compound & symmetry & functional & result \\
\hline
Sc5InN6 & P-3m1 & PBEsol & unit cell volume 136.5 Å³; number of atoms in the cell 12 \\
Pb4Te3Se & Pm-3m & GFN1-xTB (tight binding) & unit cell volume 233.5 Å³; number of formula units Z 1 \\
Nb4C3 & R-3m & r2SCAN & unit cell volume (hexagonal axes) 262.7 Å³; number of formula units Z 3 \\
Ag2HgSiTe4 & Pmn21 & MACE-MPA-0 (machine-learned potential) & unit cell volume (Z = 2) 525.2 Å³ \\
AgCu3Al3 & R3m & MACE-MPA-0 (machine-learned potential) & unit cell volume (hexagonal axes) 304.9 Å³; number of formula units Z 3 \\
RbEuO2 & R-3m & PBEsol & unit cell volume (hexagonal axes) 210.6 Å³; number of atoms in the cell 12 \\
ZnCdTe2 & P-4m2 & bond-order (force field) & unit cell volume 122.4 Å³; number of formula units Z 1 \\
BaYIn & P4/nmm & r2SCAN & unit cell volume (Z = 2) 226.5 Å³ \\
In3Ga3NP4As & P1 & r2SCAN+D4 & unit cell volume 253.9 Å³; number of formula units Z 1 \\
Cs2Li5Zn2Cl11 & R3 & r2SCAN & unit cell volume (hexagonal axes, 60 atoms) 1648 Å³; volume per atom 27.46 Å³ \\
Mo & Im-3m & PBEsol & unit cell volume (2 atoms) 30.66 Å³ \\
K2ICl & P4/mmm & PBE+SOC & unit cell volume 159.8 Å³; number of formula units Z 1 \\
Zr4C3S & P63/mmc & PBE & unit cell volume 229.0 Å³; number of atoms in the cell 16 \\
BaRhTeO6 & P312 & optPBE-vdW & unit cell volume 141.7 Å³; number of atoms in the cell 9 \\
TiWN2 & P-6m2 & PBEsol & unit cell volume 39.06 Å³; number of formula units Z 1 \\
CsCl-type CaHg & Pm-3m & PBE & unit cell volume (2 atoms) 54.66 Å³ \\
Sr3Ni2 & Cmmm & r2SCAN & unit cell volume (10 atoms) 316.5 Å³; volume per atom 31.65 Å³ \\
Rb2Au6SnSi & R3m & r2SCAN & unit cell volume (hexagonal axes) 769.4 Å³; number of formula units Z 3 \\
In3PAsSb & P3m1 & PBEsol & unit cell volume 174.5 Å³; number of atoms in the cell 6 \\
Ni2CuZn3 & P4/mmm & r2SCAN & unit cell volume (6 atoms) 71.22 Å³; volume per atom 11.87 Å³ \\
Sr2HfNbO6 & P4/mmm & PBEsol & unit cell volume (Z = 1) 133.6 Å³; volume per atom 13.36 Å³ \\
Nb3Al4 & I4/mmm & r2SCAN & unit cell volume (Z = 2) 235.9 Å³ \\
Sr2HfTiO6 & I4/m & SevenNet-l3i5 (machine-learned potential) & unit cell volume 261.6 Å³; number of formula units Z 2; volume per atom 13.08 Å³ \\
NaIn2I3 & Immm & r2SCAN+rVV10 & unit cell volume 460.0 Å³; number of formula units Z 2 \\
Zr2TiN4 & Pnma & HSE06 & unit cell volume 321.2 Å³; number of atoms in the cell 28; volume per atom 11.47 Å³ \\
Sc6O & P-31m & MACE-MPA-0 (machine-learned potential) & unit cell volume 144.7 Å³; number of formula units Z 1; volume per atom 20.67 Å³ \\
Sr3Ag4Ga4 & Immm & r2SCAN & unit cell volume (Z = 2) 533.7 Å³ \\
ordered Ga0.5Al0.5As0.5Sb0.5 & P3m1 & PBE+D3(BJ) & unit cell volume 102.8 Å³; number of atoms in the cell 4 \\
AuSi2P3 & Imm2 & PET-OMat-S+D3(BJ) (machine-learned potential) & unit cell volume 225.8 Å³; number of atoms in the cell 12 \\
WPt & P4/mmm & PBE & unit cell volume 31.14 Å³; number of formula units Z 1 \\
Ti2GeO6 & C222 & PBEsol & unit cell volume (18 atoms) 338.1 Å³ \\
ordered Ga0.5Al0.5As0.75Sb0.25 & Cm & PET-MAD-S 1.6 (machine-learned potential) & unit cell volume (16 atoms) 391.2 Å³ \\